crystal	system	method	remark	standard deviation of the (+2/+1) charge transition level above the VBM across sites [eV]	standard deviation of the (+1/0) charge transition level above the VBM across sites [eV]
a-Hf18.18Si18.18N18.18O45.45 (at.%)	S_O	HSE06	this method failed its lab check in oxides; a learned potential made the glass	0.62	0.43